DFT results

WIn2KF8 (C2/m) by r²SCAN+U → cell volume V (24 atoms) 416.4 Å³
SnNiYSb (I-42d) by DFT (PBE) → conventional cell volume 766.1 Å³, number of atoms in the cell 32
SnGa2CaO6 (R3) by r2SCAN meta-GGA → volume of the conventional unit cell (hexagonal axes) 335.1 Å³, number of atoms in the cell 30
AuBO2 (P21) by r2SCAN meta-GGA → unit cell volume (80 atoms) 868.8 Å³
AlIn2N3 (P3m1) by r²SCAN+rVV10 → cell volume (Z = 2) 164.6 Å³
Fe7Mn (I4/mmm) by DFT (PBEsol) → unit cell volume (Z = 2) 172.7 Å³
Co2TaCu (P4/mmm) by SevenNet-0 (machine-learned potential) → conventional cell volume (4 atoms) 49.29 Å³
BaAg2TiS4 (I-42m) by r2SCAN meta-GGA → cell volume V (16 atoms) 385.8 Å³
MgCu2In2S5 (Cm) by DFT (PBEsol) → volume of the unit cell (Z = 2) 425.9 Å³, volume per atom 21.30 Å³
W3Cr (Fm-3m) by PET-OMAD-S (machine-learned potential) → cell volume V (Z = 4) 235.3 Å³
scandium(III) telluride (R-3c) by DFT-LDA → unit-cell volume (hexagonal axes, Z = 6) 842.8 Å³
Fe3TiHfP2 (R3m) by vdW-DF3-opt2 → conventional cell volume (hexagonal axes, Z = 3) 263.7 Å³
EuAlSn (P63/mmc) by r2SCAN meta-GGA → conventional cell volume (Z = 4) 321.4 Å³
Pd5ZrTe (P4/mmm) by r2SCAN meta-GGA → unit cell volume 125.3 Å³, number of formula units Z 1
monoclinic thallium monosulfide (C2/c) by r²SCAN+rVV10 → conventional cell volume 1740 Å³, number of atoms in the cell 64
sodium fluoride (P63/mmc) by r²SCANh → volume of the unit cell 48.32 Å³, number of atoms in the cell 4
Ge3Si (P-3m1) by r²SCAN+rVV10 → unit cell volume 175.8 Å³, number of atoms in the cell 8, volume per atom 21.97 Å³
NdLaO3 (P3m1) by DFT-LDA → cell volume 74.27 Å³, number of formula units Z 1
La3YP4 (Pm-3m) by PET-OMAD-S (machine-learned potential) → unit cell volume 206.9 Å³, number of formula units Z 1, volume per atom 25.86 Å³
calcite-type ferric borate (R-3c) by r2SCAN meta-GGA → volume of the conventional unit cell (hexagonal axes, 30 atoms) 268.2 Å³, volume per atom 8.940 Å³
TaKCs2S4 (I-42m) by DFT (PBE) → conventional cell volume (Z = 2) 577.1 Å³
Mn8TaHf3 (P1) by r2SCAN meta-GGA → unit cell volume (Z = 1) 185.5 Å³
Mg3S2Se (R3) by r2SCAN meta-GGA → volume of the conventional unit cell (hexagonal axes) 853.8 Å³, number of atoms in the cell 36
kagome iron germanide by SevenNet-0 (machine-learned potential) → unit cell volume 86.48 Å³, number of formula units Z 3, volume per atom 14.41 Å³
Zr3HfO8 (P-42m) by r²SCAN+D3(BJ) → unit cell volume (12 atoms) 133.7 Å³
YCd2SbO6 (R3) by vdW-DF-cx → unit-cell volume (hexagonal axes) 401.6 Å³, number of formula units Z 3
TbRbSe2 (R-3m) by revPBE+D3 → unit cell volume (hexagonal axes) 359.8 Å³, number of atoms in the cell 12
SiSn (P3m1) by DFT-LDA → volume of the unit cell (6 atoms) 157.3 Å³
V5B6 (Cmmm) by r2SCAN meta-GGA → conventional cell volume 190.3 Å³, number of formula units Z 2
TlLuPo2 (R-3m) by optB88-vdW → conventional cell volume (hexagonal axes) 437.2 Å³, number of formula units Z 3
α-KHF2 (I4/mcm) by PET-MAD-S 1.6 (machine-learned potential) → unit-cell volume (Z = 4) 212.3 Å³, volume per atom 13.27 Å³
Li4Pt(C6H4O2N)(C6H4O3N)3·4H2O (P1) by r²SCAN+D4 → unit cell volume (Z = 1) 682.6 Å³